First-principles data

tetragonal VPt4 (space group I4/m, no. 87) / r²SCAN+SOC (remark: doubtful: it includes the strain energy of another functional's geometry) / ΔEf -0.38 eV/atom
orthorhombic KIn(TeO3)2 (space group Pnma, no. 62) / HSE / ΔEf -1.34 eV/atom
Ti2Ni9Pd (space group P4/mmm) / r²SCAN / ΔEf -0.26 eV/atom
trigonal ScHfN (space group P3m1, no. 156) / r²SCAN / ΔEf -1.36 eV/atom
cubic Mg3ZnS4 (space group P-43m, no. 215) / r²SCAN+rVV10 / ΔEf -1.46 eV/atom
RbPbNpCl6 (space group P-31c) / r²SCAN+U / ΔEf -2.02 eV/atom
tetragonal LiIrSn4 (space group I4/mcm, no. 140) / r²SCAN / ΔEf -0.28 eV/atom
rhombohedral Mg4Au2Zn (space group R-3m, no. 166) / r²SCAN / ΔEf -0.43 eV/atom
rhombohedral Ga4NAs2P (space group R3m, no. 160) / vdW-DF2 (remark: doubtful: it includes the strain energy of another functional's geometry) / ΔEf -0.09 eV/atom
DyZn5Al3 (space group I4/mmm) / r²SCAN / ΔEf -0.27 eV/atom
orthorhombic MgCdSe2 (space group Pmmn, no. 59) / PET-OMat-S (machine-learned potential) / ΔEf -0.84 eV/atom
monoclinic Sn2Ge2S6SeTe (space group Cm, no. 8) / GGA-PBEsol / ΔEf -0.28 eV/atom